DFT results

We ran r2SCAN+rVV10 on Cs$_{2}$Ge$_{2}$S$_{5}$ (space group C2/c) and found that its hole mass (at 6° from the normal to the bc plane) is 5.3 m_e, its hole mass (along b) is 8.9 m_e and its hole mass (at 6° from c) is 25 m_e.
When intermetallic Sc$_{4}$Cu$_{3}$Ga$_{16}$ (space group P4/mmm) is calculated with r2SCAN meta-GGA, the permittivity at 633 nm (ε1) is -7.3 and the permittivity at 633 nm (ε2) is 34.
When an As-for-Te substitution (site 1 of 4) in ZrSeTe (space group Cm) (1 of 12 replaced) is calculated with DFT-LDA (remark: doubtful: it includes the strain energy of another functional's geometry), the substitution energy is 0.94 eV.
We ran r2SCAN+U on magnesium manganite (space group Cm) and found that its calculated least direct gap is 1.05 eV.
When K$_{2}$Cu$_{2}$CrTe$_{4}$ (potassium copper chromium telluride) (space group C2/m) is calculated with DFT (PBEsol), the net moment is 0.32 μB/atom.
We ran HSE06 hybrid DFT on As 3d5/2 in chalcopyrite-ordered In$_{0.5}$Ga$_{0.5}$As and found that its binding energy from the valence band top is 39.92 eV.
When interstitial H in Tc$_{3}$Se$_{4}$I (space group P2$_{1}$/c) is calculated with r2SCAN+rVV10 with HSE06 band edges, the unpaired electrons (charge +1) is 0.00, the unpaired electrons (charge 0) is 1 and the unpaired electrons (charge -1) is 0.00.
We ran r2SCAN meta-GGA on ScMgZn2 (space group Fm-3m) and found that its interband ε2 (0.5 eV) is 11, its interband ε2 (0.75 eV) is 15, its interband ε2 (1 eV) is 29, its interband ε2 (1.25 eV) is 33, its interband ε2 (1.5 eV) is 19 and its interband ε2 (2 eV) is 12.
We ran r2SCAN+rVV10 on NiTeSe (space group Cm) (remark: elastically unstable) and found that its elastic constant (C11) is 116 GPa, its elastic constant (C12) is 54.0 GPa, its elastic constant (C13) is 28.0 GPa, its elastic constant (C22) is 126 GPa, its elastic constant (C23) is 28.1 GPa and its elastic constant (C33) is 47.0 GPa.
When HfSnPt2Se8 (space group P2/m) (+1.2% uniaxial strain along [100]) is calculated with N12-SX, the calculated smallest direct gap is 1.408 eV.
We ran r2SCAN meta-GGA on a (001) slab of Ni$_{9}$Ge (nickel germanide) (space group Cmmm) and found that its surface energy is 2.37 J/m2.
We ran r2SCAN meta-GGA on ordered SrZn$_{2}$In$_{1.5}$Ga$_{0.5}$ (space group P$\bar{4}$m2) and found that its colour CIELAB (L*) is 80, its colour CIELAB (a*) is 1, its colour CIELAB (b*) is 2 and its colour CIELAB (C*) is 3.
We ran CHGNet 0.3.0 (machine-learned potential) on Ca2Co4B4ON (space group Cmmm) (+2.4% uniaxial strain along [100], other dimensions held) and found that its lowest optical phonon at the zone centre (negative if imaginary) is -117.6 cm⁻¹.
We ran r2SCAN meta-GGA on alpha-tin tungstate (remark: has imaginary modes) and found that its electronic permittivity is 6.40, its refractive index is 2.53, its birefringence is 0.248, its reflectance below the gap is 0.188, its electronic polarisability is 12.7 Å³ per formula unit and its highest polar longitudinal frequency is 854 cm-1.
When the hexagonal WS$_{2}$(0001)/monoclinic La$_{2}$Si$_{2}$O$_{7}$(011) interface is calculated with r2SCAN+rVV10 with HSE06 band edges, the valence offset (film less substrate) is 0.35 eV and the conduction offset (film less substrate) is -5.10 eV.
We ran r2SCAN meta-GGA on Zr$_{4}$InC$_{2}$P (space group P$\bar{6}$m2) and found that its interband ε2 (3 eV) is 12 and its interband ε2 (5 eV) is 10.
We ran r2SCAN meta-GGA on intermetallic BaMg$_{2}$LaFe (space group P4/mmm) ((001) in-plane biaxial strain of +2%) and found that its density of states within about 0.2 eV of the Fermi level is 0.852 states/eV per atom, its energy relative to the unstrained cell is 4.080 meV/atom and its mean in-plane stress, positive in tension is 1.186 GPa.
We ran r2SCAN meta-GGA on Ti$_{2}$VB$_{2}$ (titanium vanadium boride) (space group Immm) and found that its quadrupole coupling size (V) is 8.77 MHz, its highest NQR line (V) is 1.83 MHz, its field gradient Vzz (B) is 0.40 ×10²¹ V/m², its field gradient's asymmetry (B) is 0.03, its quadrupole coupling size (B) is 0.389 MHz and its highest NQR line (B) is 0.195 MHz.
We ran r2SCAN meta-GGA on a Co-for-W substitution in W$_{25}$O$_{75}$ glass (at.%) (arithmetic mean over sites) (remark: the same calculation in HSE06 failed its lab check; a learned potential made the glass) and found that its transition level above valence band (0/-3) is 1.28 eV and its transition level above valence band (0/-4) is 1.54 eV.
We ran r2SCAN meta-GGA on intermetallic Pt$_{9}$AgSn$_{2}$ (space group P4/mmm) and found that its permittivity at 633 nm (ε1) is -8.5 and its permittivity at 633 nm (ε2) is 36.
We ran r2SCAN meta-GGA on intermetallic MgIn$_{2}$Sn (space group P4/mmm) and found that its unscreened plasma energy of free electrons is 9.08 eV, its least unscreened plasma energy over polarisations is 8.69 eV, its lowest plasmon is 11.77 eV, its plasmonic quality −ε1/ε2 at 633 nm is 1.5, its sunlight absorbed by an opaque piece is 13 % and its daylight through a 10 nm film is 13 %.
When Y$_{4}$AlSe$_{2}$ (yttrium aluminum selenide) (space group Cmcm) is calculated with r2SCAN+rVV10, the volume is 26.2 Å³/atom.
We ran r2SCAN meta-GGA on a (010) slab of Cu$_{2}$ZnGeTeS$_{3}$ (space group Cm) (outermost layer ZnGeTeS, subsurface Cu, from the bulk band edges) and found that its surface electron affinity is 4.95 eV.
When the cubic BAs(100)/cubic Lu$_{2}$Ti$_{2}$O$_{7}$(100) interface, lattice match 2 is calculated with r2SCAN+rVV10 with HSE06 band edges, the valence offset (film less substrate) is 3.17 eV and the conduction offset (film less substrate) is 0.654 eV.